Simulation summary

According to DFT-PBEsol, Mn3S2Te (space group P63mc) has a density of states within about 0.4 eV of the Fermi energy of 0.659 states/eV per atom, a spin polarization near the Fermi level of -62.13 % and a largest on-site spin moment of 4.085 μ_B. According to r²SCAN+rVV10, C28H22Cl2N2 (space group P-1) has an energy separation between the two highest valence bands of 0.95 eV. At the MS-B86bl level, Al2AgCo2 (space group Cm) shows a calculated E_gap of 0.0 eV. At the DFT-r2SCAN level, SnScCuS3 (space group Pnma) shows an electron effective mass along [010] of 0.62 m0, an electron effective mass along a of 1.8 m0 and an electron effective mass along the c axis of 2.2 m0. At the r²SCAN+rVV10 level, InBa2AsO (space group P2_1/m) shows a C46 of -5.1 GPa. According to r²SCAN+DMFT at 600 K with a fixed double counting, ZnMn3Nb3GeSi (space group P-6) (double counting: fixed, bands: r2scan, kelvin: 600) has a smaller of the magnetic-ion shares of the valence and conduction band edge states in DMFT, taken as 0 when no gap exists or a wide band sets it of 0.00 %. According to DFT-r2SCAN, AcPO4 (space group P2_1/c) has an average atomic basin volume of actinium from Bader analysis of 20.6 Å3, an average atomic basin volume of phosphorus from Bader analysis of 2.8 Å3 and an average atomic basin volume of oxygen from Bader analysis of 14.9 Å3. According to r²SCAN+U+rVV10, CuPbF6 (space group P-1) has a largest atomic magnetic moment of 0.82 μ_B, a volume magnetization μ0M of 0.00 T and a FM stabilisation energy against the most favourable competing order of -1 meV per magnetic atom. At the DFT-r2SCAN level, SnAu6Pd2 (space group P4_2/mnm) shows an unscreened free-carrier plasma energy ħω_p of 5.40 eV, a minimum unscreened plasma energy over polarizations of 4.80 eV, a localized surface plasmon resonance quality factor −ε1/ε2 at 633 nm of 0.81, a solar absorptance of an opaque sample of 30 %, a visible transmittance T_vis at a film thickness of 10 nm of 37 % and a width of the hyperbolic frequency range of 0.00 eV. At the r²SCAN+rVV10 level, ZrSi3S8 (space group P2_1/c) shows a volume of 23 Å³/atom. According to r²SCAN with spin–orbit coupling, Ag2HgGeTe2Se2 (space group Fmm2) (remark: The undoped crystal's own electrons and holes change the coefficient by 10 μV/K or more up to 10¹⁹ per cm³ at 300 K, up to 10²⁰ at 600 K and up to 10²⁰ at 900 K, and the second set's often at heavier doping and lower temperature too. Those values, of which some even have their sign reversed, hang on the overlap, and on giving electrons and holes the same relaxation time. r2SCAN can close a real gap. HSE06 gives these bands a gap of 0.20 eV) has an intrinsic S at T = 300 K (DOS scattering model) of -66 μV K⁻¹, an intrinsic S at T = 600 K (DOS scattering model) of -86 μV K⁻¹ and an intrinsic S at T = 900 K (DOS scattering model) of -81 μV K⁻¹. According to DFT-r2SCAN, SnRhZrLi (space group F-43m) has a cell parameter a of 6.442 Å, a density of 7.945 g/cm^3, an average distance from each atom to its closest neighbor of 2.789 Å, a min. Sn–1NN distance of 2.789 Å and a longest Sn–neighbour distance in the first coordination sphere of 2.789 Å.